Simulation summary

tetragonal dicobalt boride (Co<sub>2</sub>B) (I4/mcm, #140) / DFT-r2SCAN / magnetisation μ_0M computed with the r²SCAN functional: 1.23 T / anisotropy field μ0H_A (self-consistent r2SCAN): -4.3 T / self-consistent r2SCAN energy-product limit: 0 kJ/m³ / magnetic hardness parameter κ (self-consistent r2SCAN): 0.00